Formula & Space group & System & Functional & Remark & Result \\
\hline
Ba$_2$Al$_3$Ge & Pmm2 & - & r²SCAN & - & real part of the dielectric function at 633 nm 5.4; imaginary part of the dielectric function at 633 nm 14 \\
CdI2-type TiCl$_2$ & - & - & r2SCAN+U+rVV10 & - & average QTAIM charge of Ti 1.54 e; average QTAIM charge of Cl -0.77 e \\
HgCl$_2$·H$_2$O & Cmc2$_1$ & - & r2SCAN+rVV10 & - & nearest-neighbour O–H distance 0.98 angstrom; nearest-neighbour H–Cl distance 2.26 angstrom; nearest-neighbour Hg–O distance 2.36 angstrom \\
BaGaSn & P$\bar{6}$m2 & - & r²SCAN & - & resistivity × MFP, worst axis 49.2 ×10⁻¹⁶ Ω m² \\
MgZnSn$_2$As$_4$ & I$\bar{4}$ & - & r2SCAN and r2SCAN+rVV10 & - & ε$_s$ 14 \\
LiAlSi & F-43m & - & r²SCAN & - & 3p orbital population per Al atom (occupied states) 2.1; mean energy of the filled aluminum 3p states measured from the valence band edge -3.95 eV; 3p orbital population per Si atom (occupied states) 3.5; mean energy of the filled silicon 3p states measured from the valence band edge -2.96 eV \\
Cu2CdGeS4 & I-42m & electrons & r2SCAN+SOC & The undoped crystal's own electrons and holes change the coefficient by 10 μV/K or more up to 10¹⁸ per cm³ at 900 K, and the second set's often at heavier doping and lower temperature too. Those values hang on the gap, and on giving electrons and holes the same relaxation time. r2SCAN usually makes a gap too narrow. HSE06 gives these bands a gap of 1.60 eV & maximum S²σ/τ at room temperature for abs(S) ≥ 100 μV/K 1.5 ×10¹⁰ W/(m K² s); maximum S²σ/τ at 600 K for abs(S) ≥ 100 μV/K 4.0 ×10¹⁰ W/(m K² s); maximum S²σ/τ at 900 K for abs(S) ≥ 100 μV/K 12 ×10¹⁰ W/(m K² s) \\
cubic TiN(100) contact on cubic antiperovskite Ca$_3$PN(100) & - & - & r2SCAN+rVV10 with HSE06 band edges & this method failed a lab check: a barrier's change between two metals on one substrate & electron barrier height 0.613 eV; hole barrier height 1.01 eV \\
HfO$_2$ with a largely disordered Tl$_3$Cr metal gate, interfacial oxygen 2 nm⁻² & - & - & r²SCAN & a learned potential made the glass & vacuum work function of the electrode cleaved from the insulator 4.185 eV; ideal work of separation with unrelaxed surfaces 1.566 J m⁻² \\
HfO$_2$ with a crystalline NbRu metal gate, interfacial oxygen 2 nm⁻² & - & - & r2SCAN with HSE06 band edges & a learned potential made the glass; doubtful & hole barrier height 3.707 eV \\
Ba3AgZn3 & C2/m & - & r²SCAN & - & 5p orbital population per Ba atom (occupied states) 6.0; occupied Ba 5p band center relative to the Fermi level -14.26 eV; 4d orbital population per Ag atom (occupied states) 9.9; occupied Ag 4d band center relative to the Fermi level -5.04 eV; 3d orbital population per Zn atom (occupied states) 10; occupied Zn 3d band center relative to the Fermi level -7.39 eV \\
Ba$_2$Al$_3$Si & Pmm2 & - & r²SCAN & - & zz component of the Si electric-field-gradient tensor in its principal axis system 0.64 ×10²¹ V/m²; asymmetry parameter η of the Si EFG tensor 0.83 \\
CrTa$_2$O$_5$N & Cmmm & - & r2SCAN+U & - & average QTAIM charge of Cr 1.90 e; average QTAIM charge of Ta 2.96 e; average QTAIM charge of O -1.27 e; average QTAIM charge of N -1.47 e \\
Rb$_3$CrBr$_6$ & R$\bar{3}$c & - & r2SCAN+U+rVV10 shifted to the HSE06 gap & - & static index of refraction (electronic only) 1.77; ε$_∞$ 3.14; optical constant n at 589 nm 1.83; optical birefringence (λ → ∞) 0.009; birefringence value (Δn) at λ = 589 nm 0.009; Abbe value 16 \\
Mg$_2$Ag$_4$Sn & Immm & - & r²SCAN & - & average QTAIM charge of Mg 1.53 e; average QTAIM charge of Ag -0.57 e; average QTAIM charge of Sn -0.79 e \\
MgMnScO$_4$ & R3m & - & r2SCAN+U & the magnetic order is undecided & maximum local moment m$_{max}$ 3.21 μB; saturation magnetization 0.00 T \\